| Formula | Space group | Case | Method | Result | experiment |
|---|---|---|---|---|---|
| ordered Ge₀.₂₅Si₀.₇₅ | P3m1, #156 | - | GW (G0W0 from PBE) | theoretical energy gap 0.85 eV | - |
| Tl2InCrI6 | R-3 | - | r²SCAN | density ρ 5.44 g/cm³; energy above the convex hull of competing phases 48 meV atom⁻¹; E_coh 2.39 eV atom⁻¹ | - |
| Np1 Se5 U1 | Pmmn, #59 | - | r²SCAN | density ρ 8.79 g/cm³; E_coh 4.62 eV atom⁻¹; D(EF) 0.38 per eV per atom | - |
| Cl6 Cs2 Pb1 | Fm3̄m, #225 | -1.2% biaxial strain parallel to (001) | GGA-PBEsol | strain energy 0.517 meV atom⁻¹; average in-plane stress (tensile positive) -0.226 GPa | - |
| WS₂ (dopant: Nb, doping density: 10^20.6/cm³, growth: 1100 °C at anion share 0.4) | - | - | HSE06 defect energies with mass action | log10 of the free hole concentration p in cm⁻³ 20.60; chemical-potential supersaturation 0.136 eV | - |
| NaAcRe2O6 | Cmcm | - | r²SCAN | cell volume per atom 12.5 Å³/atom | - |
| Ge1 S4 Tl4 | Cc, #9 | - | r2SCAN+rVV10 | heat of formation -0.50 eV atom⁻¹ | - |
| LiF | Amm2 | - | r2SCAN+rVV10 | shear modulus of elasticity 24 GPa; modulus of elasticity in tension 57 GPa | LiF (Fm-3m): shear modulus = 51.5 GPa (isotropic-solid value), Young's modulus = 91 GPa |
| Br2 F2 In1 Rb1 | P4/mmm, #123 | temperature: 300 | r²SCAN | r2SCAN-BTE phonon thermal conductivity at 300 K, maximised over all directions 1.68 W m⁻¹ K⁻¹; κ_lat along the lowest-conductivity axis (T = 300 K, BTE, r²SCAN) 1.07 W m⁻¹ K⁻¹; κph anisotropy ratio (max/min, 300 K, r2SCAN-BTE) 1.57; isotropic average of the lattice thermal conductivity tensor at 300 K without isotopic disorder (phonon Boltzmann equation, r2SCAN meta-GGA) 1.48 W m⁻¹ K⁻¹; r2SCAN average phonon linewidth-to-frequency ratio at 300 K 5.7 %; proportion of the phonon thermal conductivity due to interband tunnelling at 300 K in r2SCAN 14 % | - |
| Fe5 Li1 S8 | P4̄2m, #111 | - | r²SCAN | density ρ 3.08 g/cm³; E_coh 4.06 eV atom⁻¹ | - |
| Li2ZnB2 | R-3m | - | r²SCAN | total magnetic moment per atom 0.00 μ_B/atom | - |
| Ba4 F5 N1 | P2/m, #10 | - | HSE06 | theoretical energy gap 2.61 eV | - |